DFT results

r2SCAN+rVV10 run on CuMnTeSe in R3m finished: sizes of spin moments (with spin-orbit coupling, Mn) = 4.14 μB
DFT-r2SCAN run on CuAl3P2Se2 in P-4m2 finished: mean linear thermal expansion at 300 K = 5.9 ppm/K, mean linear thermal expansion from 300 to 1000 K = 6.7 ppm/K, fully quasi harmonic thermal expansion at 300 K = 6.0 ppm/K, mean Gruneisen parameter at 300 K = 0.82, thermal pressure at 300 K = 1.4 MPa/K, zero point swelling = 0.49 % of volume
r2SCAN+rVV10 run on CrTeSe4 in P2/m (remark: metallic, and in good metals electrons carry most of the heat) finished: bulk over shear modulus = 1.69, longitudinal sound speed = 3.33 km/s, transverse sound speed = 1.92 km/s, mean sound speed = 2.13 km/s, Debye temperature = 220 K, minimum lattice thermal conductivity = 0.48 W/(m K)
DFT-r2SCAN run on Ba6Se3TeS2 in C2/m, under biaxial strain of -3% in the (001) plane (remark: without LO-TO splitting) finished: top optical phonon = 193 cm-1
r2SCAN+rVV10 run on Rb3UPu2Te6 in C2/m finished: electrons per atom (filled shells, Rb 4p) = 6.0, band centre from the valence band top (filled shells, Rb 4p) = -11.92 eV, electrons per atom (filled shells, U 6d) = 2.0, electrons per atom (filled shells, U 5f) = 3.1, band centre from the valence band top (filled shells, U 5f) = -0.39 eV, electrons per atom (filled shells, Pu 6d) = 2.0
DFT-r2SCAN run on beta-SbO2 in C2/c finished: strongest infrared line = 425 cm-1, strongest infrared line's intensity = 495 km/mol, total infrared intensity = 2839 km/mol, highest polar longitudinal frequency = 797 cm-1
r2SCAN+rVV10 run on Na2PuSbSe4 in P2/m finished: energy above hull = 14 meV/atom, cohesive energy = 3.69 eV/atom, density = 5.82 g/cm³
r2SCAN+rVV10 with HSE06 band edges run on BaAs2 in Pc, As vacancy, at (0.11, 0.49, 0.24) on Wyckoff site 2a, growth optimized to form this defect finished: formation energy with Fermi level in mid gap = 0.50 eV
r2SCAN+rVV10 run on Hg2SnSe4 in I-4 finished: computed least direct gap with spin-orbit coupling = 0.45 eV
DFT-r2SCAN run on Sr6YAl(BO3)6 in R-3, neutral Al vacancy, Al-rich conditions finished: unrelaxed formation energy = 14.41 eV, change of net moment = 3 μB
r2SCAN + SOC run on ScFe4B in P6/mmm finished: magnetic anisotropy constant = -0.90 MJ/m³, magnetic anisotropy energy = -0.10 meV per magnetic atom, spin magnetisation = 1.30 T
r2SCAN+rVV10 run on Zn3Sb2P4 in P21 finished: density = 4.52 g/cm³, energy above competing phases = 50 meV/atom, cohesive energy = 2.94 eV/atom, states at Fermi level = 0.09 per eV per atom